Calculated properties

r2SCAN+U, scaled to measurement predicts that Zn2AlO2N in Cmc21 has an energy of Mn²⁺'s emission from r2SCAN+U of 2.39 eV. r2SCAN+U, scaled to measurement gives Sr<sub>2</sub>MgTeO<sub>6</sub> in I4/m (ion: Mn2+) an energy of Mn²⁺'s emission from r2SCAN+U of 1.99 eV. r2SCAN+U, scaled to measurement gives BaCa<sub>2</sub>Zn<sub>3</sub>Te<sub>2</sub>O<sub>12</sub> in I4<sub>1</sub>/acd an energy of Mn²⁺'s emission from r2SCAN+U of 2.34 eV. r2SCAN+U, scaled to measurement predicts that Li<sub>2</sub>Cu<sub>2</sub>Mg<sub>2</sub>PH<sub>4</sub>Cl<sub>9</sub> in P1 (remark: relaxed in a mixed state, so perhaps too high) has an energy of Mn²⁺'s emission from r2SCAN+U of 2.50 eV. r2SCAN+U, scaled to measurement predicts that Rb3Ca2F7 in I4/mmm has an energy of Mn²⁺'s emission from r2SCAN+U of 2.10 eV.